Q: What does r2SCAN give for the (1 0 0) facet of V4Co5 intermetallic [I4/mmm] (film thickness 7.6 Å)?
A: The surface energy per unit area is 3.35 J/m².

Q: What does r2SCAN give for YCu4Al8 [I4/mmm]?
A: The percent change in lattice parameter a per 1% change in volume is 0.33 and the percent change in lattice parameter c per 1% change in volume is 0.34.

Task: estimate the PBEsol+DMFT result for CoPdPt [Imm2].
Answer: maximum dynamically screened moment of a d shell in the paramagnetic state 1.615 Bohr magnetons, maximum instantaneous local moment of a d shell 1.916 Bohr magnetons and mass enhancement factor 3.316

Q: What does HSE06 give for the Zn_In-H_i associate in zincblende InP [F-43m] (remark: shallow levels aren't counted)?
A: The only thermodynamically stable charge state is 0 e.

Q: What does r2SCAN+SOC give for a Se_Sb⁰ center (site 1 of 2) in Sc5Sb4Se [Immm] (30 atoms per supercell)?
A: The average DOS within approximately ±0.4 eV of the Fermi level is 0.354 states/eV per atom.

Q: What does r2SCAN+rVV10 give for PtSeS [P3m1] (temperature: 300 K)?
A: The cutoff frequency for 50% of the phonon heat transport in 100 nm grains is 84 cm^-1 and the cutoff frequency for 90% of the phonon heat transport in 100 nm grains is 134 cm^-1.

Task: estimate the r2SCAN result for Hf15SiO32 [P1].
Answer: bulk elastic modulus 173 GPa

Q: What does DD-RSH-CAM give for Nb on Mg's site in Mg2NbN3 [C2/c] (remark: further charges may be stable)?
A: The E(2+/3+) - E_VBM is 1.82 eV, the E_CBM - E(2+/3+) is 0.98 eV, the E(+/2+) - E_VBM is 2.17 eV and the E_CBM - E(+/2+) is 0.63 eV.

Task: estimate the HSE06 result for In3AlAsP3 [Pmm2].
Answer: cell volume per atom 24.9 A^3/atom

Q: What does r2SCAN+rVV10 give for Ge–Te–Se glass (18 at.% Ge, 12 at.% Te and 70 at.% Se) (remark: a learned potential made the glass; its conductivities tend to be high)?
A: The minimum thermal conductivity at 300 K (Cahill-Pohl model) is 0.24 W/(m K), the high-temperature minimum thermal conductivity (Cahill model) is 0.25 W/(m K), the vL is 2.10 km/s and the transverse sound velocity is 1.15 km/s.

Task: estimate the LDA result for Cs3RbPd2Se4 [C2].
Answer: calculated band gap 0.75 eV

Task: estimate the HSE06 result for a (110) surface slab of Mg3Ir2Ag intermetallic (slab thickness of about 11 Å, indexed in the ordered cell, Ag atoms nearest the surface replaced with Au).
Answer: average DOS within approximately ±0.2 eV of the Fermi level 0.253 states/eV per atom